DFT results

Q: What does r2SCAN+rVV10 give for VOF [Cm]?
A: The net magnetic moment μ is 0.67 Bohr magnetons per atom.

Q: What does r2SCAN+U give for CaMn3V4O12 [C2/m]?
A: The net magnetic moment μ is 0.95 Bohr magnetons per atom.

Task: estimate the r2SCAN result for Ba3Hf2Ta2O12 [P-4m2].
Answer: net magnetic moment μ 0.00 Bohr magnetons per atom

Task: estimate the PBE result for LiCa2F5 [C2/c].
Answer: net magnetic moment μ 0.00 Bohr magnetons per atom

Q: What does r2SCAN give for CsSn2 [P63/mmc]?
A: The net magnetic moment μ is 0.00 Bohr magnetons per atom.

Task: estimate the r2SCAN result for BaIr2In6Ga3 [P6/mmm].
Answer: net magnetic moment μ 0.00 Bohr magnetons per atom

Task: estimate the r2SCAN+U result for Na3FeO4 [C2/c].
Answer: net magnetic moment μ 0.00 Bohr magnetons per atom

Task: estimate the r2SCAN result for PbSn(BO3)2 [R-3].
Answer: net magnetic moment μ 0.00 Bohr magnetons per atom

Task: estimate the PBE result for CoPt5Ge [P4/mmm].
Answer: net magnetic moment μ 0.00 Bohr magnetons per atom

Q: What does r2SCAN give for ordered Sr0.5Ca0.5Pb2Sn [P4/mmm]?
A: The net magnetic moment μ is 0.00 Bohr magnetons per atom.

Q: What does r2SCAN+rVV10 give for ThSnPo [I4/mmm]?
A: The net magnetic moment μ is 0.00 Bohr magnetons per atom.

Task: estimate the r2SCAN+rVV10 result for KYI3 [P6322].
Answer: net magnetic moment μ 0.00 Bohr magnetons per atom

Task: estimate the r2SCAN result for BaGeSi [P3m1].
Answer: net magnetic moment μ 0.00 Bohr magnetons per atom

Q: What does r2SCANh give for Ra2PbTiO6 [Fm-3m]?
A: The net magnetic moment μ is 0.00 Bohr magnetons per atom.

Task: estimate the r2SCAN result for Th2SiN4 [P21/m].
Answer: net magnetic moment μ 0.00 Bohr magnetons per atom

Task: estimate the r2SCAN+rVV10 result for LiNb2S4 [R-3m].
Answer: net magnetic moment μ 0.00 Bohr magnetons per atom